First-principles data

Ca3 Li4 N6 Si2 (C2/m), p-type carriers by HSE06 + SOC -> Seebeck coefficient at 600 K (doping 1e+18 per cm³) 667 μV/K, Seebeck coefficient at 600 K (doping 1e+19 per cm³) 469 μV/K, Seebeck coefficient at 600 K (doping 1e+20 per cm³) 274 μV/K, Seebeck coefficient at 600 K (doping 1e+21 per cm³) 97 μV/K
Ag1 Ce1 Eu1 Se1 Te2 (Cmcm) by r2SCAN+rVV10 -> formation energy -1.52 eV/atom
As1 Ca2 P1 Pb1 Sn1 (P4mm), ε_biax = +2% in the (001) plane by HSE06 -> density of states within about 0.2 eV of the Fermi level 0.215 states/eV per atom, energy relative to the unstrained cell 7.897 meV/atom, mean in-plane stress, positive in tension 2.156 GPa
monoclinic ZrO2 (P21/c), Cl on O's site next to Ta on Zr's site by r2SCAN -> transition level above valence band (+4/+2) -0.32 eV, transition level above valence band (+2/+1) 3.40 eV, transition level above valence band (+1/0) 3.77 eV, transition level above valence band (0/-2) 4.27 eV
Ag3 Au4 Pd2 (C2/m) by r2SCAN -> formation energy -0.11 eV/atom
MgPdAgGe (F-43m) by r2SCAN -> absorption of a small sphere in water (400 to 700 nm) 15 μm²/μm³, absorption of a small sphere in water (700 to 1350 nm) 9.4 μm²/μm³
C4 Nb5 Zr1 (C2/m) by r2SCAN -> bulk modulus 230 GPa
Ca2Pt4Zn3Ga (P-4m2) by r2SCAN -> interband ε2 (0.5 eV) 60, interband ε2 (0.75 eV) 45, interband ε2 (1 eV) 43, interband ε2 (1.25 eV) 35, interband ε2 (1.5 eV) 27, interband ε2 (2 eV) 17